## NdTaO4 (space group C2/c), at 600 K
r2SCAN results
percentage ratio of third-order to harmonic forces under classical thermal sampling: 20
percentage of the inverse lifetime of heat-carrying phonons due to four-phonon collisions: 14
coherence contribution to lattice thermal conductivity in percent: 22